First-principles data

SnMn3BaO9 (P-6c2, No. 188) by PBE+U (remark: another spin order may be lower) -> net magnetic moment 9.00 μB per formula unit
FeBaF4 (Cmc21, No. 36) by HSE06 -> net magnetic moment 0.00 μB per formula unit
Mg5Zn2 (Ibam) by r2SCAN -> net magnetic moment 0.00 μB per formula unit
FeVO3 (R3, No. 146) by HSE06 (remark: another spin order may be lower) -> net magnetic moment 2.0 μB per formula unit
FeSi15H14 (P1) by r2SCAN -> net magnetic moment 0.00 μB per formula unit
Ba7CrB6O18 (P-1, No. 2) by r2SCAN+U -> net magnetic moment 2.00 μB per formula unit
CsKLi4Se2S (C2/m) by HSE06 -> net magnetic moment 0.00 μB per formula unit
RhLaAs (P63/mmc, No. 194) by PBE -> net magnetic moment 0.00 μB per formula unit
Al3Sc5Ca (P63/mcm, No. 193) by r2SCAN -> net magnetic moment 1.55 μB per formula unit
Ni2Co2GeSi (P4mm, No. 99) by PBEsol (remark: another spin order may be lower) -> net magnetic moment 0.69 μB per formula unit
Ni2CuFe4 (R-3m, No. 166) by AM05 (remark: another spin order may be lower) -> net magnetic moment 12.02 μB per formula unit
CsCoBr3 (P63/mmc) by r2SCAN+rVV10 (remark: the magnetic order is undecided) -> net magnetic moment 3.0 μB per formula unit
WOSCl6 (C2, No. 5) by r2SCAN+rVV10 -> net magnetic moment 0.00 μB per formula unit
Ga4PbO8 (C2/m, No. 12) by HSE06 -> net magnetic moment 0.00 μB per formula unit
CuFe2Nb3 (P4/mmm, No. 123) by MS-PBEl (remark: another spin order may be lower) -> net magnetic moment 2.33 μB per formula unit
BaCu2O3 (Cmmm) by r2SCAN+rVV10 -> net magnetic moment 0.00 μB per formula unit
RuNi2Cu5 (C2/m) by MGGAC (remark: another spin order may be lower) -> net magnetic moment 2.88 μB per formula unit
orthorhombic Bi5O7I by r2SCAN -> net magnetic moment 0.00 μB per formula unit
Ti9Ni7O24 (P1, No. 1) by r2SCAN+U (remark: the magnetic order is undecided) -> net magnetic moment 4.0 μB per formula unit
Cu5NiRh4 (P3m1, No. 156) by r2SCAN+rVV10 (remark: doubtful; another spin order may be lower) -> net magnetic moment 1.48 μB per formula unit
tetragonal iron monotelluride by r2SCAN0 (remark: in its own antiferromagnetic order) -> net magnetic moment 0.00 μB per formula unit
Al4Ag6BaGe2O12 (C2/m, No. 12) by r2SCAN -> net magnetic moment 0.00 μB per formula unit
PtZrSi (Pnma, No. 62) by PBE -> net magnetic moment 0.00 μB per formula unit
IrK2Cl2Br4 (I4/mmm, No. 139) by PBEsol (remark: doubtful: the smearing may have much effect on the result; another spin order may be lower) -> net magnetic moment 0.78 μB per formula unit